Computed values

chalcopyrite ZnSnP2 (I-42d) / r2SCAN meta-GGA / unit cell volume: 361.6 Å³ / number of atoms in the cell: 16
monoclinic TaNbV10 (C2/m) / HSE06 hybrid DFT / unit cell volume (24 atoms): 335.0 Å³
MgSnN2 (P-6m2) / PET-OMAD-S (machine-learned potential) / unit cell volume (4 atoms): 51.85 Å³
tetragonal InAlTe2 (I4/mcm) / r2SCAN meta-GGA / unit cell volume (16 atoms): 501.0 Å³
monoclinic Sr3La(CN2)2F5 (Cm) / r2SCAN meta-GGA / unit cell volume: 431.1 Å³ / number of atoms in the cell: 30 / volume per atom: 14.37 Å³
Sr3Rh7B2 (R-3m) / r2SCAN meta-GGA / unit cell volume (hexagonal axes): 594.7 Å³ / number of atoms in the cell: 36
orthorhombic MnAg5 (Amm2) / DFT (PBEsol) (remark: not the ground state) / unit cell volume: 196.4 Å³ / number of atoms in the cell: 12 / volume per atom: 16.36 Å³
MgBe2As2 (P-3m1) / r²SCAN+rVV10 / unit cell volume: 78.80 Å³ / number of formula units Z: 1
orthorhombic AuCu2GaS4 (Fmm2) / PET-OMAD-S (machine-learned potential) / unit cell volume (Z = 4): 596.4 Å³
orthorhombic RhCuAl4 (Cmmm) / DFT (PBE) / unit cell volume: 201.0 Å³ / number of atoms in the cell: 12
rhombohedral FrIBrCl (R3m) / r2SCAN meta-GGA / unit cell volume (hexagonal axes): 479.3 Å³ / number of atoms in the cell: 12
tetragonal CaPd3 (I4/mmm) / r2SCAN meta-GGA / unit cell volume: 274.1 Å³ / number of atoms in the cell: 16
wurtzite GaN (P63mc) / PET-MAD-S 1.6 (machine-learned potential) / unit cell volume: 45.48 Å³ / number of formula units Z: 2
LuHfNi2Ga4 (Amm2) / r2SCAN meta-GGA / unit cell volume (16 atoms): 248.2 Å³
SiSe (Pnma) / optB86b-vdW / unit cell volume (8 atoms): 172.2 Å³
rhombohedral Sc3TaC2N2 (R-3m) / r2SCAN meta-GGA / unit cell volume (hexagonal axes, 24 atoms): 277.0 Å³